Ni (001)/HfGeO₄ (001) interface by r²SCAN+rVV10 (remark: this method failed a lab check: a work of adhesion's change between two substrates) → work of separation 1.56 J/m^2, work of adhesion Wad (at most 2γ_metal) 1.56 J/m^2, equilibrium wetting angle θeq 118 °
film of cubic MgPd (110) on orthorhombic P₂O₅ (100) by r²SCAN+rVV10 (remark: this method failed a lab check: work of separation) → work of separation 0.22 J/m^2